Calculated properties

Sc6PtSe2 (space group P-62m) was studied in MACE-MPA-0 (machine-learned potential), where its cell volume equals 181.6 Å³ and its number of formula units Z equals 1.